{"formula": "zircon-type HoVO4", "xc": "r2SCAN+rVV10", "volume of the conventional unit cell (24 atoms) [Å³]": 312.0}
{"formula": "Ni5Pd6Cu", "sg": "Immm", "xc": "r2SCAN", "volume of the conventional unit cell (Z = 2) [Å³]": 311.3, "volume per atom [Å³]": 12.97}
{"formula": "orthorhombic Co-Pd compound Co3Pd", "sg": "Pmmn", "xc": "r2SCAN", "volume of the conventional unit cell (Z = 2) [Å³]": 95.12}
{"formula": "cubic Sn3SiGe4", "sg": "P-43m", "xc": "PBE", "volume of the conventional unit cell [Å³]": 222.1, "number of formula units Z": 1}
{"formula": "MgTi2Nb", "sg": "P4/mmm", "xc": "PBEsol", "volume of the conventional unit cell (Z = 1) [Å³]": 71.90}
{"formula": "monoclinic PbGeSi2C2Sn2", "sg": "C2", "xc": "SevenNet-0 (machine-learned potential)", "volume of the conventional unit cell [Å³]": 318.0, "number of formula units Z": 2, "volume per atom [Å³]": 19.87}
{"formula": "trigonal TiReSSe3", "sg": "P3m1", "xc": "BEEF-vdW", "volume of the conventional unit cell [Å³]": 132.2, "number of atoms in the cell": 6, "volume per atom [Å³]": 22.03}
{"formula": "trigonal LiCaLaF6 (lithium calcium lanthanum fluoride)", "sg": "P3", "xc": "r2SCAN", "volume of the conventional unit cell (Z = 1) [Å³]": 111.3}
{"formula": "tetragonal In2AlNAs2", "sg": "I-4m2", "xc": "HSE06", "volume of the conventional unit cell (Z = 2) [Å³]": 260.4}
{"formula": "CrPb2O5", "sg": "C2/m", "xc": "PET-MAD-S 1.6 (machine-learned potential)", "volume of the conventional unit cell [Å³]": 520.8, "number of atoms in the cell": 32}
{"formula": "monoclinic PS", "sg": "C2/c", "xc": "PET-MAD-S 1.6+D3(BJ) (machine-learned potential)", "remark": "doubtful: it relaxed to a cell whose proportions differ from the given one's by over 8%", "volume of the conventional unit cell [Å³]": 753.8, "number of formula units Z": 16}
{"formula": "Mg2Ti2Ru", "sg": "I4/mmm", "xc": "SCAN", "volume of the conventional unit cell (Z = 2) [Å³]": 177.7}
{"formula": "FrAgS", "sg": "Cmcm", "xc": "r2SCAN+rVV10", "volume of the conventional unit cell [Å³]": 442.9, "number of atoms in the cell": 12, "volume per atom [Å³]": 36.91}
{"formula": "orthorhombic BiPtS3 (bismuth platinum sulfide)", "sg": "Pnma", "xc": "r2SCAN+rVV10", "volume of the conventional unit cell (Z = 4) [Å³]": 412.4}
{"formula": "hexagonal Gd2O3", "xc": "PET-OMat-S (machine-learned potential)", "volume of the conventional unit cell [Å³]": 72.34, "number of formula units Z": 1, "volume per atom [Å³]": 14.47}
{"formula": "monoclinic Ba4YU3O12 (barium yttrium uranium oxide)", "sg": "C2/m", "xc": "r2SCAN+U", "volume of the conventional unit cell [Å³]": 682.8, "number of atoms in the cell": 40, "volume per atom [Å³]": 17.07}
{"formula": "rhombohedral Ir-Pt-Ni-Al compound IrPtNi2Al4", "sg": "R-3m", "xc": "r2SCAN", "volume of the conventional unit cell (hexagonal axes) [Å³]": 311.6, "number of atoms in the cell": 24, "volume per atom [Å³]": 12.98}
{"formula": "Zr8C2SO", "sg": "C2/m", "xc": "MS-B86bl", "volume of the conventional unit cell [Å³]": 426.5, "number of formula units Z": 2, "volume per atom [Å³]": 17.77}
{"formula": "ZrTi5Sn2O", "sg": "Cm", "xc": "r2SCAN", "volume of the conventional unit cell [Å³]": 301.6, "number of formula units Z": 2}
{"formula": "ScGa2AlN4", "sg": "P2/m", "xc": "PBEsol", "volume of the conventional unit cell (8 atoms) [Å³]": 76.91}
{"formula": "VNbC2", "sg": "P-6m2", "xc": "MACE-MPA-0 (machine-learned potential)", "volume of the conventional unit cell (4 atoms) [Å³]": 42.17}
{"formula": "tetragonal NaGdOs3Si3 (sodium gadolinium osmium silicide)", "sg": "P4/nmm", "xc": "r2SCAN", "volume of the conventional unit cell (Z = 2) [Å³]": 286.4}
{"formula": "orthorhombic Al4PAsSb2", "sg": "Amm2", "xc": "LDA", "volume of the conventional unit cell [Å³]": 397.2, "number of formula units Z": 2}
{"formula": "monoclinic Pd4Te3SeI8", "sg": "Cm", "xc": "rev-vdW-DF2", "volume of the conventional unit cell [Å³]": 964.8, "number of formula units Z": 2, "volume per atom [Å³]": 30.15}
{"formula": "1T-TiSe2", "xc": "r2SCAN+D4", "volume of the conventional unit cell (3 atoms) [Å³]": 66.99}
{"formula": "rhombohedral Rb2Cs2PI", "sg": "R-3m", "xc": "PBE", "volume of the conventional unit cell (hexagonal axes, Z = 3) [Å³]": 1010}
{"formula": "orthorhombic Ta3Ga2B2 (tantalum gallium boride)", "sg": "Immm", "xc": "GAM", "volume of the conventional unit cell (Z = 2) [Å³]": 181.8, "volume per atom [Å³]": 12.98}
{"formula": "Ir2Co", "sg": "C2/m", "xc": "MACE-MPA-0 (machine-learned potential)", "volume of the conventional unit cell (12 atoms) [Å³]": 160.9}
{"formula": "rhombohedral PbSnO2 (lead tin oxide)", "sg": "R3m", "xc": "LDA", "volume of the conventional unit cell (hexagonal axes) [Å³]": 209.8, "number of atoms in the cell": 12}
{"formula": "Ta2VPt", "sg": "P4/mmm", "xc": "r2SCAN+SOC", "volume of the conventional unit cell [Å³]": 64.23, "number of formula units Z": 1, "volume per atom [Å³]": 16.06}
{"formula": "Na2LiAg3C6", "sg": "R32", "xc": "HSE06", "volume of the conventional unit cell (hexagonal axes, Z = 3) [Å³]": 737.0}
{"formula": "rhombohedral Mg-Ru-Ga compound Mg2RuGa3", "sg": "R-3m", "xc": "MS-PBEl", "volume of the conventional unit cell (hexagonal axes) [Å³]": 296.5, "number of formula units Z": 3}